First-principles data

When monoclinic Tl3CaHgTa3O14 [No. 15] is calculated with r2SCAN+rVV10, the unit cell volume is 1155 Å³ and the number of atoms in the cell is 88. When tetragonal gadolinium zinc germanide (GdZn2Ge2) [No. 139] is calculated with PBEsol, the unit cell volume is 183.0 Å³, the number of formula units Z is 2 and the volume per atom is 18.30 Å³. When orthorhombic zirconium platinum silicide (ZrPt3Si) [No. 63] is calculated with r2SCAN, the unit cell volume (Z = 4) is 318.8 Å³ and the volume per atom is 15.94 Å³. We ran PBEsol on orthorhombic Al3B2As5 [No. 44] and found that its unit cell volume is 375.3 Å³, its number of atoms in the cell is 20 and its volume per atom is 18.77 Å³. We ran PET-OMat-S (machine-learned potential) on orthorhombic WRuCoAl intermetallic [No. 47] and found that its unit cell volume (Z = 1) is 54.93 Å³ and its volume per atom is 13.73 Å³. When Mo2PtNi [I4/mmm] is calculated with WC, the unit cell volume (8 atoms) is 111.8 Å³. We ran r2SCAN on Y2Ge2O7 [P21/m] and found that its unit cell volume is 301.6 Å³ and its number of atoms in the cell is 22. We ran HSE06 on tetragonal Co2Ti3Al3 intermetallic [No. 123] and found that its unit cell volume is 111.3 Å³ and its number of atoms in the cell is 8. When rhombohedral Ba3Sb2S4Te2 [No. 166] is calculated with r2SCAN+rVV10, the unit cell volume (hexagonal axes) is 1037 Å³, the number of atoms in the cell is 33 and the volume per atom is 31.42 Å³. When tetragonal PtCuAl6 intermetallic [No. 123] is calculated with EAM (force field), the unit cell volume (Z = 1) is 121.9 Å³ and the volume per atom is 15.23 Å³. When tetragonal Nb4N3 is calculated with HSE06, the unit cell volume (Z = 2) is 163.2 Å³. We ran r2SCAN on NiSb2 [Pnnm] and found that its unit cell volume (6 atoms) is 126.8 Å³. We ran HSE06 on hexagonal potassium barium molybdenum sulfide (KBaMo6S6) [No. 174] and found that its unit cell volume is 291.8 Å³ and its number of formula units Z is 1. When K2MnCl5 [P4/mmm] is calculated with r2SCAN+U, the unit cell volume is 232.5 Å³, the number of formula units Z is 1 and the volume per atom is 29.06 Å³. When orthorhombic zirconium aluminum germanide (Zr4Al3Ge) [No. 25] is calculated with r2SCAN, the unit cell volume is 157.3 Å³, the number of formula units Z is 1 and the volume per atom is 19.66 Å³. When cubic ordered CuZnAs0.25P0.75 [No. 215] is calculated with r2SCAN, the unit cell volume (12 atoms) is 183.6 Å³.